| Compound | Case | Functional | Remark | Trap level Et − Ev (+/0) [eV] | Trap depth Ec − Et (+/0) [eV] |
|---|---|---|---|---|---|
| cubic antiperovskite BiCa3N | calcium-site neodymium (NdCa) | HSE | 4f levels left out | 1.05 | 0.00 |